## crystalline V₃Zr gate on a-HfO₂, with 2 O/nm² at the interface
r2SCAN meta-GGA results
remark: a learned potential made the glass
work function of the parted electrode: 4.037 eV
unrelaxed work of separation: 3.646 J/m²

## largely disordered Os3Tl on amorphous HfO2
r2SCAN meta-GGA results
remark: a learned potential made the glass
work function of the parted electrode: 4.464 eV
unrelaxed work of separation: 1.335 J/m²